Computed values

Compound & Space group & Functional & Remark & Result & observed \\
\hline
Zn3Au2Cu & Cmmm & r²SCAN & - & E_above_hull 16 meV/atom; cohesive energy 2.70 eV per atom; electronic DOS g(E_F) 0.24 per eV per atom; bare Sommerfeld coefficient 3.36 mJ/(mol K²); density 12.35 g/cm³; E_form (SOC) -0.186 eV per atom & - \\
In4Zn & I4/m & r²SCAN & - & E_above_hull 83 meV/atom; cohesive energy 2.14 eV per atom; electronic DOS g(E_F) 0.41 per eV per atom; bare Sommerfeld coefficient 4.80 mJ/(mol K²); density 7.27 g/cm³ & - \\
YRu2GeP & I4mm & r²SCAN & - & E_above_hull 0.0 meV/atom; cohesive energy 5.76 eV per atom; electronic DOS g(E_F) 0.32 per eV per atom; bare Sommerfeld coefficient 3.80 mJ/(mol K²); density 7.92 g/cm³ & - \\
ZnAu4Ba2Si3 & P-4m2 & r²SCAN & - & E_above_hull 42 meV/atom; cohesive energy 3.83 eV per atom; electronic DOS g(E_F) 0.37 per eV per atom; bare Sommerfeld coefficient 8.8 mJ/(mol K²); density 9.36 g/cm³; E_form (SOC) -0.528 eV per atom & - \\
AgCuMg4La2 & Amm2 & r²SCAN & - & E_above_hull 4 meV/atom; cohesive energy 2.88 eV per atom; electronic DOS g(E_F) 0.56 per eV per atom; bare Sommerfeld coefficient 10.48 mJ/(mol K²); density 4.64 g/cm³ & - \\
Cu4MgP2 & R-3m & r²SCAN & - & E_above_hull 66 meV/atom; cohesive energy 3.64 eV per atom; electronic DOS g(E_F) 0.15 per eV per atom; bare Sommerfeld coefficient 2.45 mJ/(mol K²); density 5.91 g/cm³ & - \\
Ca19In8N7 & Fm-3m & r²SCAN & - & E_above_hull 0.0 meV/atom; cohesive energy 3.56 eV per atom; electronic DOS g(E_F) 0.16 per eV per atom; bare Sommerfeld coefficient 12.6 mJ/(mol K²); density 3.74 g/cm³ & - \\
CoWB & P21/m & r²SCAN & - & E_above_hull 44 meV/atom; cohesive energy 6.62 eV per atom; electronic DOS g(E_F) 0.46 per eV per atom; bare Sommerfeld coefficient 3.21 mJ/(mol K²); density 13.87 g/cm³; E_form (SOC) -0.314 eV per atom & CoWB (Pnma): density = 13.69 g/cm³ \\
Nb14TiHf & Cmmm & r²SCAN & - & E_above_hull 29 meV/atom; cohesive energy 6.29 eV per atom; electronic DOS g(E_F) 1.46 per eV per atom; bare Sommerfeld coefficient 54.9 mJ/(mol K²); density 8.71 g/cm³; E_form (SOC) 0.027 eV per atom & - \\
KBaHg4 & Imm2 & r²SCAN & - & E_above_hull 7 meV/atom; cohesive energy 1.22 eV per atom; electronic DOS g(E_F) 0.66 per eV per atom; bare Sommerfeld coefficient 9.36 mJ/(mol K²); density 8.68 g/cm³; E_form (SOC) -0.467 eV per atom & - \\
Ir4Zr3Mg & R-3m & r²SCAN & - & E_above_hull 66 meV/atom; cohesive energy 6.75 eV per atom; electronic DOS g(E_F) 0.76 per eV per atom; bare Sommerfeld coefficient 14.32 mJ/(mol K²); density 12.78 g/cm³; E_form (SOC) -0.823 eV per atom & - \\
Ni7Mg3B2 & R-3m & r²SCAN & - & E_above_hull 0.0 meV/atom; cohesive energy 4.47 eV per atom; electronic DOS g(E_F) 0.44 per eV per atom; bare Sommerfeld coefficient 12.5 mJ/(mol K²); density 6.02 g/cm³ & - \\
CaAlC & R-3m & r2SCAN+rVV10 & - & E_above_hull 94 meV/atom; cohesive energy 4.80 eV per atom; electronic DOS g(E_F) 0.25 per eV per atom; bare Sommerfeld coefficient 1.74 mJ/(mol K²); density 2.62 g/cm³ & - \\
Pr3Ir4Ge13 & Pm-3n & r²SCAN & 4f levels left out & E_above_hull 86 meV/atom; electronic DOS g(E_F) 0.38 per eV per atom; bare Sommerfeld coefficient 17.8 mJ/(mol K²); density 9.36 g/cm³; E_form (SOC) -0.489 eV per atom & - \\
RuCuSn4 & I4/mcm & r²SCAN & - & E_above_hull 50 meV/atom; cohesive energy 3.91 eV per atom; electronic DOS g(E_F) 0.44 per eV per atom; bare Sommerfeld coefficient 6.24 mJ/(mol K²); density 8.78 g/cm³; E_form (SOC) -0.039 eV per atom & - \\
La2Fe7 & R-3m & r²SCAN & - & E_above_hull 144 meV/atom; cohesive energy 4.36 eV per atom; electronic DOS g(E_F) 0.77 per eV per atom; bare Sommerfeld coefficient 16.29 mJ/(mol K²); density 7.48 g/cm³ & - \\
YRhZn2 & Cmcm & r²SCAN & - & E_above_hull 46 meV/atom; cohesive energy 3.72 eV per atom; electronic DOS g(E_F) 0.53 per eV per atom; bare Sommerfeld coefficient 5.00 mJ/(mol K²); density 7.53 g/cm³ & - \\
MnRuAl2 & P4/mmm & r²SCAN & - & E_above_hull 8 meV/atom; cohesive energy 4.75 eV per atom; electronic DOS g(E_F) 0.23 per eV per atom; bare Sommerfeld coefficient 2.20 mJ/(mol K²); density 6.38 g/cm³ & - \\
Ti2HfScN4 & P2/m & r²SCAN & - & E_above_hull 34 meV/atom; cohesive energy 6.86 eV per atom; electronic DOS g(E_F) 0.38 per eV per atom; bare Sommerfeld coefficient 7.12 mJ/(mol K²); density 7.45 g/cm³; E_form (SOC) -1.992 eV per atom & - \\
BiGa2As & P-4m2 & r2SCAN+rVV10 & - & E_above_hull 68 meV/atom; cohesive energy 3.07 eV per atom; electronic DOS g(E_F) 0.007 per eV per atom; bare Sommerfeld coefficient 0.068 mJ/(mol K²); density 6.57 g/cm³; E_form (SOC) -0.136 eV per atom & - \\
Ga3Pt4Sr2Ge & P-4m2 & r²SCAN & - & E_above_hull 4 meV/atom; cohesive energy 4.78 eV per atom; electronic DOS g(E_F) 0.46 per eV per atom; bare Sommerfeld coefficient 10.8 mJ/(mol K²); density 10.4 g/cm³; E_form (SOC) -0.885 eV per atom & - \\
LaSr3B24 & Cmmm & r²SCAN & - & E_above_hull 0.0 meV/atom; cohesive energy 6.20 eV per atom; electronic DOS g(E_F) 0.05 per eV per atom; bare Sommerfeld coefficient 3.4 mJ/(mol K²); density 3.77 g/cm³ & - \\
MgTi2Fe8Ga & R3m & r²SCAN & - & E_above_hull 82 meV/atom; cohesive energy 4.35 eV per atom; electronic DOS g(E_F) 0.58 per eV per atom; bare Sommerfeld coefficient 16.4 mJ/(mol K²); density 6.74 g/cm³ & - \\
IrPdIn2 & Fm-3m & r²SCAN & - & E_above_hull 59 meV/atom; cohesive energy 4.35 eV per atom; electronic DOS g(E_F) 0.47 per eV per atom; bare Sommerfeld coefficient 4.44 mJ/(mol K²); density 12.8 g/cm³; E_form (SOC) -0.327 eV per atom & - \\
Ti2PtSe6 & C2/m & r2SCAN+rVV10 & - & E_above_hull 48 meV/atom; cohesive energy 4.54 eV per atom; electronic DOS g(E_F) 0.05 per eV per atom; bare Sommerfeld coefficient 1.08 mJ/(mol K²); density 6.23 g/cm³; E_form (SOC) -0.965 eV per atom & - \\
PdYCa & C2/m & r²SCAN & - & E_above_hull 83 meV/atom; cohesive energy 3.97 eV per atom; electronic DOS g(E_F) 0.82 per eV per atom; bare Sommerfeld coefficient 5.76 mJ/(mol K²); density 4.39 g/cm³ & - \\
Ir2MnTa & P4/mmm & r²SCAN & - & E_above_hull 0.0 meV/atom; cohesive energy 6.96 eV per atom; electronic DOS g(E_F) 0.54 per eV per atom; bare Sommerfeld coefficient 5.08 mJ/(mol K²); density 17.39 g/cm³; E_form (SOC) -0.604 eV per atom & - \\
GaCuCaGe2 & I-4m2 & r²SCAN & - & E_above_hull 86 meV/atom; cohesive energy 3.64 eV per atom; electronic DOS g(E_F) 0.21 per eV per atom; bare Sommerfeld coefficient 2.50 mJ/(mol K²); density 5.65 g/cm³ & - \\
Mo4WTa & Cmmm & r²SCAN & - & E_above_hull 0.0 meV/atom; cohesive energy 6.51 eV per atom; electronic DOS g(E_F) 0.44 per eV per atom; bare Sommerfeld coefficient 6.24 mJ/(mol K²); density 12.95 g/cm³; E_form (SOC) -0.098 eV per atom & - \\
RbNiNpS3 & P21/m & r2SCAN+rVV10 & - & E_above_hull 12 meV/atom; cohesive energy 4.76 eV per atom; electronic DOS g(E_F) 0.23 per eV per atom; bare Sommerfeld coefficient 3.30 mJ/(mol K²); density 5.14 g/cm³; E_form (SOC) -1.437 eV per atom & - \\
Nb2TaSe6 & C2/m & r2SCAN+rVV10 & - & E_above_hull 31 meV/atom; cohesive energy 5.19 eV per atom; electronic DOS g(E_F) 0.42 per eV per atom; bare Sommerfeld coefficient 8.91 mJ/(mol K²); density 6.99 g/cm³; E_form (SOC) -0.955 eV per atom & - \\
PtNiTe2 & R3m & r2SCAN+rVV10 & - & E_above_hull 79 meV/atom; cohesive energy 4.25 eV per atom; electronic DOS g(E_F) 0.48 per eV per atom; bare Sommerfeld coefficient 4.48 mJ/(mol K²); density 9.90 g/cm³; E_form (SOC) -0.225 eV per atom & - \\